With vdW-DF-cx, we obtain for Rb [Im-3m] (+2.4% biaxial strain in the (111) plane, other dimensions held) a resistivity–mean free path product in the basal plane of 22.60 10⁻¹⁶ Ω m², a bulk resistivity × MFP, c direction of 22.79 10⁻¹⁶ Ω m², an energy relative to the unstrained structure of 3.854 meV/atom and a mean biaxial stress (tension positive) of 0.359 GPa.
With DFT-r2SCAN, we obtain for tetragonal yttrium dicarbide (-3% uniaxial strain along [001], other dimensions held) a resistivity–mean free path product in the basal plane of 12.61 10⁻¹⁶ Ω m², a bulk resistivity × MFP, c direction of 7.604 10⁻¹⁶ Ω m², an energy relative to the unstrained structure of 21.17 meV/atom and a σ (uniaxial, tension positive) of -17.43 GPa.
With DFT-PBEsol, we obtain for tetragonal TaTiAl2 intermetallic [No. 123] (1 + 1 superlattice) a resistivity–mean free path product in the basal plane of 9.782 10⁻¹⁶ Ω m², a bulk resistivity × MFP, c direction of 10.37 10⁻¹⁶ Ω m², a ν_VRH of 0.287, a longitudinal wave velocity of the polycrystalline aggregate of 5.688 km/s, a speed of sound (shear waves, polycrystal) of 3.108 km/s and a θ_D^el of 408.8 K.
With DFT-PBEsol, we obtain for hexagonal magnesium diboride (+0.8% uniaxial strain along [0001]) a resistivity–mean free path product in the basal plane of 8.293 10⁻¹⁶ Ω m², a bulk resistivity × MFP, c direction of 10.85 10⁻¹⁶ Ω m², an energy relative to the unstrained structure of 0.588 meV/atom and a σ (uniaxial, tension positive) of 2.062 GPa.
Calculations on tetragonal MgAu intermetallic [No. 129] with DFT-PBEsol yield a resistivity–mean free path product in the basal plane of 8.994 10⁻¹⁶ Ω m² and a bulk resistivity × MFP, c direction of 10.78 10⁻¹⁶ Ω m².
With DFT (LDA), we obtain for CsCl-type RuSc (-1% biaxial strain in the (001) plane) a resistivity–mean free path product in the basal plane of 6.059 10⁻¹⁶ Ω m², a bulk resistivity × MFP, c direction of 6.216 10⁻¹⁶ Ω m², an energy relative to the unstrained structure of 2.923 meV/atom and a mean biaxial stress (tension positive) of -2.974 GPa.
Calculations on rock-salt hafnium(III) nitride [No. 225] (+2% uniaxial strain along [001]) with optB86b-vdW yield a resistivity–mean free path product in the basal plane of 6.504 10⁻¹⁶ Ω m², a bulk resistivity × MFP, c direction of 6.906 10⁻¹⁶ Ω m², an energy relative to the unstrained structure of 7.608 meV/atom and a σ (uniaxial, tension positive) of 10.58 GPa.
With DFT-PBEsol, we obtain for tetragonal PdSiGe [No. 119] (on the lattice of PdPtGe) a resistivity–mean free path product in the basal plane of 11.80 10⁻¹⁶ Ω m² and a bulk resistivity × MFP, c direction of 10.84 10⁻¹⁶ Ω m².
Calculations on rock-salt lanthanum monoselenide (+1% biaxial strain in the (001) plane) with DFT-PBEsol yield a resistivity–mean free path product in the basal plane of 12.16 10⁻¹⁶ Ω m², a bulk resistivity × MFP, c direction of 11.51 10⁻¹⁶ Ω m², an energy relative to the unstrained structure of 3.444 meV/atom and a mean biaxial stress (tension positive) of 1.955 GPa.
With DFT-PBEsol, we obtain for L10 AuPd a resistivity–mean free path product in the basal plane of 8.155 10⁻¹⁶ Ω m², a bulk resistivity × MFP, c direction of 12.03 10⁻¹⁶ Ω m², a ν_VRH of 0.382, a longitudinal wave velocity of the polycrystalline aggregate of 3.989 km/s, a speed of sound (shear waves, polycrystal) of 1.743 km/s and a θ_D^el of 233.9 K.
Calculations on kotulskite (PdTe) [P63/mmc] with DFT-r2SCAN yield a resistivity–mean free path product in the basal plane of 13.40 10⁻¹⁶ Ω m² and a bulk resistivity × MFP, c direction of 7.076 10⁻¹⁶ Ω m².
Calculations on NiAs-type CuSn [P63/mmc] with DFT-PBEsol yield a resistivity–mean free path product in the basal plane of 8.342 10⁻¹⁶ Ω m² and a bulk resistivity × MFP, c direction of 10.09 10⁻¹⁶ Ω m².
Calculations on fluorite-type lanthanum dihydride (-0.5% biaxial strain in the (001) plane) with DFT-PBEsol yield a resistivity–mean free path product in the basal plane of 16.60 10⁻¹⁶ Ω m², a bulk resistivity × MFP, c direction of 16.98 10⁻¹⁶ Ω m², an energy relative to the unstrained structure of 0.193 meV/atom and a mean biaxial stress (tension positive) of -0.426 GPa.
With DFT-r2SCAN, we obtain for hexagonal NiCu3 intermetallic [No. 187] a resistivity–mean free path product in the basal plane of 6.140 10⁻¹⁶ Ω m² and a bulk resistivity × MFP, c direction of 11.18 10⁻¹⁶ Ω m².
Calculations on Ti2Mo [P-3m1] with DFT-PBEsol yield a resistivity–mean free path product in the basal plane of 11.40 10⁻¹⁶ Ω m² and a bulk resistivity × MFP, c direction of 5.027 10⁻¹⁶ Ω m².
Calculations on rhombohedral Ag2Au intermetallic [No. 166] with DFT-r2SCAN yield a resistivity–mean free path product in the basal plane of 8.128 10⁻¹⁶ Ω m² and a bulk resistivity × MFP, c direction of 11.39 10⁻¹⁶ Ω m².
With DFT-PBEsol, we obtain for trigonal Zr2NbCN2 [No. 156] a resistivity–mean free path product in the basal plane of 8.885 10⁻¹⁶ Ω m², a bulk resistivity × MFP, c direction of 10.47 10⁻¹⁶ Ω m², a ν_VRH of 0.239, a longitudinal wave velocity of the polycrystalline aggregate of 8.247 km/s, a speed of sound (shear waves, polycrystal) of 4.832 km/s and a θ_D^el of 704.8 K.
Calculations on TiAl3-type Ga3Nb (+1.5% biaxial strain in the (001) plane) with DFT-PBEsol yield a resistivity–mean free path product in the basal plane of 53.25 10⁻¹⁶ Ω m², a bulk resistivity × MFP, c direction of 36.62 10⁻¹⁶ Ω m², an energy relative to the unstrained structure of 7.052 meV/atom and a mean biaxial stress (tension positive) of 4.713 GPa.
With DFT-PBEsol, we obtain for B1 zirconium(IV) carbide (+3% biaxial strain in the (001) plane, other dimensions held) a resistivity–mean free path product in the basal plane of 29.68 10⁻¹⁶ Ω m², a bulk resistivity × MFP, c direction of 33.38 10⁻¹⁶ Ω m², an energy relative to the unstrained structure of 38.95 meV/atom and a mean biaxial stress (tension positive) of 15.11 GPa.
With DFT-r2SCAN, we obtain for TaSiC2 [P-4m2] a resistivity–mean free path product in the basal plane of 9.373 10⁻¹⁶ Ω m² and a bulk resistivity × MFP, c direction of 14.96 10⁻¹⁶ Ω m².
With DFT-r2SCAN, we obtain for rhombohedral HfNbC2 (hafnium niobium carbide) [No. 166] a resistivity–mean free path product in the basal plane of 10.91 10⁻¹⁶ Ω m² and a bulk resistivity × MFP, c direction of 10.16 10⁻¹⁶ Ω m².
Calculations on AlB2-type niobium diboride [No. 191] (at 2 GPa) with DFT-r2SCAN yield a resistivity–mean free path product in the basal plane of 6.119 10⁻¹⁶ Ω m² and a bulk resistivity × MFP, c direction of 5.812 10⁻¹⁶ Ω m².
With DFT-PBEsol, we obtain for tetragonal Sc2GaC2 (scandium gallium carbide) [No. 139] a resistivity–mean free path product in the basal plane of 13.36 10⁻¹⁶ Ω m², a bulk resistivity × MFP, c direction of 14.98 10⁻¹⁶ Ω m², a ν_VRH of 0.218, a longitudinal wave velocity of the polycrystalline aggregate of 7.508 km/s, a speed of sound (shear waves, polycrystal) of 4.509 km/s and a θ_D^el of 625.2 K.
With DFT-PBEsol, we obtain for δ′-niobium(III) nitride [No. 194] (+2% biaxial strain in the (0001) plane, other dimensions held) a resistivity–mean free path product in the basal plane of 22.95 10⁻¹⁶ Ω m², a bulk resistivity × MFP, c direction of 15.15 10⁻¹⁶ Ω m², an energy relative to the unstrained structure of 20.89 meV/atom and a mean biaxial stress (tension positive) of 15.29 GPa.
With DFT-PBEsol, we obtain for trigonal MoWC2 (molybdenum tungsten carbide) [No. 164] a resistivity–mean free path product in the basal plane of 12.84 10⁻¹⁶ Ω m² and a bulk resistivity × MFP, c direction of 15.44 10⁻¹⁶ Ω m².
Calculations on body-centered cubic elemental tantalum (+1% biaxial strain in the (001) plane) with DFT-PBE yield a resistivity–mean free path product in the basal plane of 4.433 10⁻¹⁶ Ω m², a bulk resistivity × MFP, c direction of 4.186 10⁻¹⁶ Ω m², an energy relative to the unstrained structure of 2.566 meV/atom and a mean biaxial stress (tension positive) of 2.344 GPa.
Calculations on tetragonal Pt2GeSi [No. 123] (on the lattice of Ru2GeSi) with DFT-r2SCAN yield a resistivity–mean free path product in the basal plane of 8.365 10⁻¹⁶ Ω m² and a bulk resistivity × MFP, c direction of 9.833 10⁻¹⁶ Ω m².
Calculations on Hf2CN [R-3m] with DFT-PBEsol yield a resistivity–mean free path product in the basal plane of 10.09 10⁻¹⁶ Ω m² and a bulk resistivity × MFP, c direction of 10.49 10⁻¹⁶ Ω m².
With BLYP, we obtain for tetragonal NiRhAl2 intermetallic [No. 123] a resistivity–mean free path product in the basal plane of 12.17 10⁻¹⁶ Ω m² and a bulk resistivity × MFP, c direction of 9.574 10⁻¹⁶ Ω m².
Calculations on tetragonal TiWRhCu intermetallic [No. 99] with DFT-r2SCAN yield a resistivity–mean free path product in the basal plane of 10.67 10⁻¹⁶ Ω m² and a bulk resistivity × MFP, c direction of 20.91 10⁻¹⁶ Ω m².
Calculations on Ta2RuN3 [P-62m] with DFT-PBEsol yield a resistivity–mean free path product in the basal plane of 19.50 10⁻¹⁶ Ω m², a bulk resistivity × MFP, c direction of 9.786 10⁻¹⁶ Ω m², a ν_VRH of 0.364, a longitudinal wave velocity of the polycrystalline aggregate of 6.035 km/s, a speed of sound (shear waves, polycrystal) of 2.787 km/s and a θ_D^el of 422.0 K.
Calculations on δ-TiH2 [Fm-3m] (+2% biaxial strain in the (001) plane, other dimensions held) with DFT-PBE yield a resistivity–mean free path product in the basal plane of 11.65 10⁻¹⁶ Ω m², a bulk resistivity × MFP, c direction of 13.34 10⁻¹⁶ Ω m², an energy relative to the unstrained structure of 4.382 meV/atom and a mean biaxial stress (tension positive) of 5.067 GPa.